Computed values

r2SCAN+U+rVV10 run on K2CoBr2Cl4 (space group C2/m) finished: permittivity at 633 nm (ε1) = 2.0, permittivity at 633 nm (ε2) = 0.97
r²SCAN run on MgAu5Zn2 (space group Fmm2) finished: permittivity at 633 nm (ε1) = -18, permittivity at 633 nm (ε2) = 8.2
r²SCAN run on LiVTe2 (space group C2/m) finished: permittivity at 633 nm (ε1) = 9.2, permittivity at 633 nm (ε2) = 5.7
r²SCAN run on Y2FePdC (space group P4/mmm) finished: permittivity at 633 nm (ε1) = 1.4, permittivity at 633 nm (ε2) = 17
r²SCAN run on LaSi5 (space group C2/m) finished: permittivity at 633 nm (ε1) = 9.7, permittivity at 633 nm (ε2) = 20
r²SCAN run on YRhIrGe2 (space group I-4m2) finished: permittivity at 633 nm (ε1) = 2.0, permittivity at 633 nm (ε2) = 16
r²SCAN run on TiFeNiPt (space group Pmmm) finished: permittivity at 633 nm (ε1) = 5.0, permittivity at 633 nm (ε2) = 52
r²SCAN run on Ca6Ni2Cu (space group Immm) finished: permittivity at 633 nm (ε1) = -7.1, permittivity at 633 nm (ε2) = 10
r²SCAN run on Sr3Ag2Al9 (space group Immm) finished: permittivity at 633 nm (ε1) = -3.8, permittivity at 633 nm (ε2) = 27
r²SCAN run on Hf2NiGeSi (space group C2/m) finished: permittivity at 633 nm (ε1) = 7.1, permittivity at 633 nm (ε2) = 22
r²SCAN run on Y2RuCu3Ga4 (space group P-4m2) finished: permittivity at 633 nm (ε1) = -7.0, permittivity at 633 nm (ε2) = 14
r²SCAN run on Sc4IrAg3 (space group R-3m) finished: permittivity at 633 nm (ε1) = -3.0, permittivity at 633 nm (ε2) = 9.5
r²SCAN run on Ag2PtIn (space group P4/mmm) finished: permittivity at 633 nm (ε1) = -6.4, permittivity at 633 nm (ε2) = 9.0
r2SCAN+rVV10 run on Pd3RhSe8 (space group R-3m) finished: permittivity at 633 nm (ε1) = 6.0, permittivity at 633 nm (ε2) = 21
r²SCAN run on SrMg2Zn2 (space group C2/m) finished: permittivity at 633 nm (ε1) = -7.9, permittivity at 633 nm (ε2) = 13
r²SCAN run on Co3Sn2Se2 (space group R-3m) finished: permittivity at 633 nm (ε1) = 8.9, permittivity at 633 nm (ε2) = 17
r²SCAN run on CaCrIn5 (space group P4/mmm) finished: permittivity at 633 nm (ε1) = -12, permittivity at 633 nm (ε2) = 25
r²SCAN run on Hf3Zr2 (space group Cmcm) finished: permittivity at 633 nm (ε1) = 1.7, permittivity at 633 nm (ε2) = 27
r²SCAN run on Rh2SiAs (space group Pmn21) finished: permittivity at 633 nm (ε1) = 16, permittivity at 633 nm (ε2) = 18
r²SCAN run on Ir2Zn3Al8 (space group Cmmm) finished: permittivity at 633 nm (ε1) = -0.58, permittivity at 633 nm (ε2) = 13
r²SCAN run on MgZrCoRh (space group P4mm) finished: permittivity at 633 nm (ε1) = 0.95, permittivity at 633 nm (ε2) = 18
r²SCAN run on Ti2FePt (space group P4/mmm) finished: permittivity at 633 nm (ε1) = -1.0, permittivity at 633 nm (ε2) = 19
r²SCAN run on NbRh6Ir2 (space group C2/m) finished: permittivity at 633 nm (ε1) = -21, permittivity at 633 nm (ε2) = 37
r²SCAN run on Y2RhIrGa (space group Imm2) finished: permittivity at 633 nm (ε1) = 0.83, permittivity at 633 nm (ε2) = 12